{"formula": "LiCu₃", "sg": "Pm3̄m", "xc": "HSE12s", "shear modulus (Hill average) [GPa]": 31.72, "Young's modulus (Hill average) [GPa]": 83.41, "elastic constant C11 [GPa]": 97.40, "elastic constant C12 [GPa]": 63.74, "elastic constant C44 [GPa]": 48.43, "Poisson's ratio (Hill average)": 0.315}
{"formula": "Ca₂Pb₃O₈", "sg": "C2/m", "xc": "SevenNet-0 (machine-learned potential)", "shear modulus (Hill average) [GPa]": 33.48, "Young's modulus (Hill average) [GPa]": 89.10, "Poisson's ratio (Hill average)": 0.330, "longitudinal speed of sound in a polycrystal [km/s]": 4.455, "transverse speed of sound in a polycrystal [km/s]": 2.242, "elastic Debye temperature [K]": 297.6}
{"formula": "Fe₃ZnGe₂", "sg": "P6/mmm", "xc": "PET-OMat-S (machine-learned potential)", "shear modulus (Hill average) [GPa]": 71.52, "Young's modulus (Hill average) [GPa]": 179.6, "elastic constant C11 [GPa]": 242.8, "elastic constant C12 [GPa]": 87.23, "elastic constant C13 [GPa]": 47.00, "elastic constant C33 [GPa]": 255.7}
{"formula": "YAg₅As", "sg": "P4/mmm", "xc": "MACE-MPA-0 (machine-learned potential)", "shear modulus (Hill average) [GPa]": 10.26, "Young's modulus (Hill average) [GPa]": 29.18, "elastic constant C11 [GPa]": 74.27, "elastic constant C12 [GPa]": 61.42, "elastic constant C13 [GPa]": 56.22, "elastic constant C33 [GPa]": 70.60}